First-principles data

Q: What does spin-polarised G0W0@r2SCAN give for orthorhombic SnVO4 (space group Cmmm) (start: r²SCAN)?
A: The G0W0 quasiparticle energy of the lowest unoccupied d level measured from EC (r2SCAN start) is 0.00 eV.

Task: estimate the spin-polarised G0W0@r2SCAN result for rhombohedral CuFeO3 (space group R-3).
Answer: G0W0 quasiparticle energy of the lowest unoccupied d level measured from EC (r2SCAN start) 0.00 eV